Computed values

Task: estimate the DFT (PBE) result for monoclinic Pd-Ni compound Pd₂Ni₃ [C2/m].
Answer: unit cell volume 128.1 Å³ and number of atoms in the cell 10

Q: What does DFT (PBE) give for monoclinic YScSi₂O₇ [C2]?
A: The cell volume V (Z = 2) is 273.9 Å³.

Task: estimate the MS2 result for wurtzite SiGe.
Answer: unit cell volume (4 atoms) 85.53 Å³

Q: What does r²SCAN+SOC give for orthorhombic Be₂Cd₂SeTe₃ [Amm2]?
A: The volume of the unit cell is 431.2 Å³ and the number of formula units Z is 2.

Q: What does DFT (PBEsol) give for rhombohedral Ca₂LiO₂Br [R-3m]?
A: The volume of the unit cell (hexagonal axes) is 330.5 Å³, the number of formula units Z is 3 and the volume per atom is 18.36 Å³.

Task: estimate the DFT (r2SCAN) result for monoclinic Sr-Ca-Ir compound SrCa₈Ir₂ [C2/m].
Answer: unit cell volume 764.1 Å³ and number of atoms in the cell 22

Q: What does PET-OMat-S (machine-learned potential) give for monoclinic Pd-Pt-Ni compound Pd₂Pt₂Ni₇ [C2/m]?
A: The conventional cell volume (Z = 2) is 277.5 Å³.

Q: What does DFT (PBEsol) give for tetragonal indium gallium aluminum antimonide (InGaAlSb₃) [I4mm]?
A: The unit cell volume is 318.6 Å³ and the number of atoms in the cell is 12.